Computed values

CuMgMnGaO4 (I-4); HSEsol; volume of the unit cell 189.8 Å³; number of formula units Z 2; volume per atom 11.86 Å³
RbNaCu2F6 (P4/mmm); r²SCAN; volume of the unit cell 128.2 Å³; number of atoms in the cell 10; volume per atom 12.82 Å³
CdSc2SnO6 (P-6m2); MACE-MPA-0 (machine-learned potential); volume of the unit cell (10 atoms) 136.5 Å³; volume per atom 13.65 Å³
Y2Al5InN8 (R-3m); PW91; volume of the unit cell (hexagonal axes) 512.4 Å³; number of formula units Z 3
L10 CoPt; SevenNet-0 (machine-learned potential); volume of the unit cell (Z = 1) 27.16 Å³
LaSbTe (Pnma); r2SCAN+rVV10; volume of the unit cell 377.0 Å³; number of formula units Z 4
NbRu (P4/mmm); SevenNet-l3i5 (machine-learned potential); volume of the unit cell (2 atoms) 32.32 Å³; volume per atom 16.16 Å³
Cu3SnSe3S (Cm); r²SCAN; volume of the unit cell (Z = 2) 344.3 Å³; volume per atom 21.52 Å³
LaPtCu4 (P-6m2); SCAN; volume of the unit cell 94.96 Å³; number of formula units Z 1
SnVS3Se (Pm); r2SCAN+rVV10; volume of the unit cell (6 atoms) 128.9 Å³
MgTiNi2Bi2 (I-42d); GGA-PBEsol; volume of the unit cell (24 atoms) 448.5 Å³; volume per atom 18.69 Å³
Ca2ZrTiO4S2 (I4mm); GGA-PBE; volume of the unit cell 337.6 Å³; number of atoms in the cell 20
InAl2Sb3 (Pmn21); PET-OMAD-S (machine-learned potential); volume of the unit cell 369.6 Å³; number of formula units Z 2; volume per atom 30.80 Å³
HfZrTi2O8 (P2); MACE-MPA-0 (machine-learned potential); volume of the unit cell 139.7 Å³; number of formula units Z 1
Y3Co4Si11 (P4mm); r²SCAN; volume of the unit cell (Z = 1) 269.1 Å³
Pd4InGaAl4 (C2/m); PET-OMat-S (machine-learned potential); volume of the unit cell 344.5 Å³; number of formula units Z 2
Y2GeSiO7 (Cm); r²SCAN; volume of the unit cell (Z = 2) 298.4 Å³
Au4Zn4Ge (I4/mmm); GGA-PBEsol; volume of the unit cell 284.5 Å³; number of formula units Z 2; volume per atom 15.80 Å³
lammerite (copper arsenate) (P21/c); r²SCAN; volume of the unit cell (26 atoms) 296.7 Å³; volume per atom 11.41 Å³
zirconium silicate (ZrSiO4) (P21/c); r²SCAN; volume of the unit cell 120.5 Å³; number of atoms in the cell 12
Rb2CdHfSe4 (P-6m2); rev-vdW-DF2; volume of the unit cell (8 atoms) 276.2 Å³
β-sodium disulfide (P63/mmc); r2SCAN-L; volume of the unit cell 172.9 Å³; number of atoms in the cell 8; volume per atom 21.61 Å³
HgTl4P4Te (R3m); GGA-PBEsol; volume of the unit cell (hexagonal axes, Z = 3) 856.0 Å³; volume per atom 28.53 Å³
ZnIn2S2Se2 (P1); r²SCAN; volume of the unit cell 180.9 Å³; number of formula units Z 1; volume per atom 25.84 Å³